| Crystal | Symmetry | Case | Theory | Result | experiment |
|---|---|---|---|---|---|
| SrMg3SnN4 | I41/a | - | r2SCAN meta-GGA | mean Bader charge (Sr) 1.52 e; mean Bader charge (Mg) 1.68 e; mean Bader charge (Sn) 1.81 e; mean Bader charge (N) -2.09 e | - |
| Zn(10-10)/GaTe monolayer junction | - | - | r2SCAN+rVV10 | change of vacuum level on adding the sheet -0.153 eV | - |
| YSc2Ru | P4/mmm | - | r2SCAN meta-GGA | plasma frequency 3.27 eV; rms Fermi velocity 3.08 ×10⁵ m/s; resistivity times mean free path 15.1 ×10⁻¹⁶ Ω m²; lowest plasma frequency 2.96 eV; highest plasma frequency 3.82 eV; resistivity times mean free path along best axis 12.6 ×10⁻¹⁶ Ω m² | - |
| YAgSn | P63mc | +3.6% biaxial strain in the (0001) plane | DFT (PBEsol) | volume 24 Å³ per atom | - |
| MgVO3 | Cmcm | -1% uniaxial strain along [001] | rSCAN | largest spin moment on one atom 1.015 μB | - |
| K3Nb3O6(BO3)2 | P-62m | - | r2SCAN meta-GGA | computed least direct gap 2.57 eV | - |
| GdAlO3 perovskite | - | - | vdW-DF2 | spin moment of Gd 6.81 μB | ordered moment 6.1 μB (for Gd, below 0.83 of the Néel temperature, neutron diffraction) |
| CdScPdNi | P4/nmm | - | r2SCAN meta-GGA | density of states within about 0.4 eV of the Fermi level 0.432 states/eV per atom; energy relative to the F-43m order 12.30 meV/atom | - |